Calculated properties

Ag5(PO4)Se (space group P4/nmm) | r2SCAN | nearest neighbours (P–O): 1.55 Å | nearest neighbours (Ag–O): 2.36 Å | nearest neighbours (Ag–Se): 2.58 Å
rubidium iron sulfide RbFe2S3 (space group Cmcm), 600 K | r2SCAN | median free path (heat carriers): 4.0 nm | median speed (heat carriers): 2.1 km/s | median lifetime (heat carriers): 1.6 ps
cobalt gallium germanide Co2GaGe2 (space group C2/c) | r2SCAN | volume: 14 Å³/atom
RbCaHgBr5 (space group C2/c) | r²SCAN+rVV10 | energy above hull: 43 meV/atom | cohesive energy: 2.95 eV/atom | density: 4.25 g/cm³ | formation energy with spin-orbit coupling: -1.545 eV/atom